Within DFT (r2SCAN), ordered Ta₀.₅Nb₀.₅CoSi [P4̄m2, no. 115] is found to have a unit cell volume of 87.61 Å³ and a number of atoms in the cell of 6.

AlGa₃S₂SeTe [Cm, no. 8] was studied in rev-vdW-DF2, where its unit cell volume equals 794.1 Å³ and its number of formula units Z equals 4.